Computed values

tetragonal Sr₂CeYCu₂RuO₁₀ (space group I4mm, No. 107) | r²SCAN+U | conventional cell volume (34 atoms): 420.6 Å³ | volume per atom: 12.37 Å³
orthorhombic In₄GaP₂As₃ (space group Imm2, No. 44) | PET-MAD-S 1.6 (machine-learned potential) | conventional cell volume: 523.8 Å³ | number of formula units Z: 2